First-principles data

Formula; Symmetry; Theory; Result
HfNbZn6; No. 123; PBEsol+DMFT; γ 9.528 mJ/(mol K²)
Zr3NiIr2GaAl2; Amm2; r²SCAN; "energy above the convex hull 19 meV atom⁻¹; E_coh per atom 6.00 eV atom⁻¹; total density of states (TDOS) at E_F 0.41 per eV per atom; γ_bare 8.64 mJ/(mol K²); mass density 9.25 g/cc; energy of formation including the spin-orbit interaction -0.893 eV atom⁻¹"